According to r²SCAN, Li5CoN4 (P4/m) has a total spin moment of 0.00 μB/formula unit.
According to r2SCAN+U, AgCuF<sub>3</sub> (C2/m) has a total spin moment of 0.00 μB/formula unit.
At the r2SCAN+rVV10 level, Lu3BC3 (Cmcm) shows a total spin moment of 0.00 μB/formula unit.
At the r²SCAN level, NbPSe (Immm) shows a total spin moment of 0.00 μB/formula unit.
At the r2SCAN+rVV10 level, CaPtBi (Pnma) shows a total spin moment of 0.00 μB/formula unit.
At the r2SCAN+U+rVV10 level, Ba2CoGe2O7 (P-421m) shows a total spin moment of 0.00 μB/formula unit.
At the r²SCAN level, Y<sub>3</sub>CoNi<sub>3</sub> (C2/m) shows a total spin moment of 0.00 μB/formula unit.
According to r2SCAN+U, corundum-type Co<sub>4</sub>Nb<sub>2</sub>O<sub>9</sub> (remark: in its own antiferromagnetic order) has a total spin moment of 0.00 μB/formula unit.